Computed values

Within DFT (r2SCAN), orthorhombic YVO₄ (Cmc2₁) is found to have a D_calc of 4.91 g cm⁻³, an energy above the lowest-energy combination of other phases of 181 meV atom⁻¹ and a cohesive energy per atom of 6.47 eV per atom. In experiments on YVO4 (I41/amd), the density is 4.22 g/cm³ (298 K).
Within DFT (r2SCAN), orthorhombic NaLi₃Be₂F₈ (Pmma) is found to have a D_calc of 2.56 g cm⁻³ and a cohesive energy per atom of 4.74 eV per atom.
Within DFT (r2SCAN), B₂₆Co₂₃Fe₅₁ amorphous alloy (remark: a learned potential made the glass) is found to have a material density of 7.51 g cm⁻³.
orthorhombic SrLaPt (Pmmn) was studied in r2SCAN+rVV10, where its D_calc equals 6.37 g cm⁻³, its energy above the lowest-energy combination of other phases equals 32 meV atom⁻¹, its cohesive energy per atom equals 4.87 eV per atom and its Fermi-level density of states equals 0.76 per eV per atom.
monoclinic Zn₂InCrS₅ (Cm) was studied in r2SCAN+rVV10, where its D_calc equals 4.28 g cm⁻³, its energy above the lowest-energy combination of other phases equals 64 meV atom⁻¹ and its cohesive energy per atom equals 3.69 eV per atom.
Within optB86b-vdW, monoclinic Ta₂Te₃ (C2/m) is found to have a D_calc of 9.44 g cm⁻³, an energy above the lowest-energy combination of other phases of -11 meV atom⁻¹ and a Fermi-level density of states of 0.48 per eV per atom.
Within DFT (r2SCAN), Ti₃₇Zr₆₃ amorphous alloy (remark: a learned potential made the glass; some cells are partly ordered) is found to have a material density of 5.92 g cm⁻³.
Within rev-vdW-DF2, P2Cl4 (P21/c) is found to have a D_calc of 2.10 g cm⁻³ and an energy above the lowest-energy combination of other phases of 36 meV atom⁻¹.
Cu₇₀Si₁₂Zr₁₈ amorphous alloy was studied in DFT (r2SCAN) (remark: a learned potential made the glass), where its material density equals 7.731 g cm⁻³ and its ΔEf equals -0.137 eV per atom.
Within DFT (r2SCAN), ScNb4Cu (P4/mmm) is found to have a D_calc of 7.495 g cm⁻³, an average distance from each atom to its closest neighbor of 2.772 Å, a lattice constant a of 2.777 Å, a cell length c of 13.79 Å and a mean radius of the first coordination shell around the niobium site of 2.993 Å.
Within DFT (r2SCAN), Nb4WSi3 (I4/mcm) is found to have a D_calc of 8.50 g cm⁻³, an energy above the lowest-energy combination of other phases of -7 meV atom⁻¹, a cohesive energy per atom of 6.59 eV per atom and a Fermi-level density of states of 0.63 per eV per atom.
Within DFT (r2SCAN), AgZn2GaSe4 (I-4) is found to have a D_calc of 5.45 g cm⁻³ and a cohesive energy per atom of 3.02 eV per atom.
LiFeInWO6 (P1) was studied in r2SCAN+U, where its D_calc equals 6.85 g cm⁻³ and its energy above the lowest-energy combination of other phases equals 61 meV atom⁻¹.
Within DFT (r2SCAN), ScPdNiIn (F-43m) is found to have a D_calc of 8.262 g cm⁻³, an average distance from each atom to its closest neighbor of 2.768 Å, a lattice constant a of 6.392 Å and an average Pd-site bond length (8 nearest neighbors) of 2.768 Å.
tetragonal MgNbH₄ (P4/mmm) was studied in DFT (r2SCAN), where its D_calc equals 4.16 g cm⁻³, its energy above the lowest-energy combination of other phases equals 65 meV atom⁻¹, its cohesive energy per atom equals 3.15 eV per atom and its Fermi-level density of states equals 0.11 per eV per atom.
Within DFT (r2SCAN), hexagonal MgTe (P6̄m2) is found to have a D_calc of 4.55 g cm⁻³, an energy above the lowest-energy combination of other phases of 328 meV atom⁻¹ and a Fermi-level density of states of 0.21 per eV per atom. When MgTe (wurtzite, P63mc) is measured, the density is 3.85 g/cm³.
Within r2SCAN+rVV10, a-Hf₀.₇₈Si₀.₂₂O₂ (remark: a learned potential made the glass) is found to have a material density of 7.709 g cm⁻³, a modulus of elasticity in tension of 121 GPa, a cation coordination number (mean) of 5.83, an average bond distance of 2.034 Å and a ΔEf of -3.54 eV per atom.
Ca3LaSb3 (P213) was studied in r2SCAN+rVV10, where its D_calc equals 4.79 g cm⁻³, its energy above the lowest-energy combination of other phases equals -20 meV atom⁻¹ and its cohesive energy per atom equals 4.08 eV per atom.
LaPt3As (P4/nmm) was studied in r2SCAN+rVV10, where its D_calc equals 13.91 g cm⁻³, its cohesive energy per atom equals 6.12 eV per atom and its Fermi-level density of states equals 0.36 per eV per atom.
Within DFT (r2SCAN), NiPd3Cu8Si4 (Immm) is found to have a D_calc of 8.480 g cm⁻³, an average distance from each atom to its closest neighbor of 2.453 Å, a lattice constant a of 5.010 Å, a b of 7.776 Å, a cell length c of 10.04 Å and an average bond length from Ni to its 12 closest atoms of 2.528 Å.
amorphous Si18Se82 was studied in r2SCAN+rVV10 (remark: a learned potential made the glass), where its material density equals 3.733 g cm⁻³, its modulus of elasticity in tension equals 11.042 GPa, its average coordination number equals 2.360, its average bond distance equals 2.318 Å and its ΔEf equals -0.180 eV per atom.
Within DFT (r2SCAN), Mg4TeSe3 (R-3m) is found to have a D_calc of 4.38 g cm⁻³, an energy above the lowest-energy combination of other phases of 52 meV atom⁻¹ and a cohesive energy per atom of 3.41 eV per atom.
orthorhombic Ni₂Ga₃Ge (Pnma) was studied in DFT (r2SCAN), where its D_calc equals 7.45 g cm⁻³, its energy above the lowest-energy combination of other phases equals 54 meV atom⁻¹, its cohesive energy per atom equals 3.91 eV per atom and its Fermi-level density of states equals 0.34 per eV per atom.
Within DFT (r2SCAN), trigonal Au₂Zr₅N₄ (P3̄m1) is found to have a D_calc of 9.48 g cm⁻³, an energy above the lowest-energy combination of other phases of 255 meV atom⁻¹, a cohesive energy per atom of 6.29 eV per atom and a Fermi-level density of states of 0.34 per eV per atom.